| Crystal | Space group | Method | Formation energy [eV per atom] |
|---|---|---|---|
| Li2VO2N | Cmc21 | r²SCAN+rVV10 | -2.06 |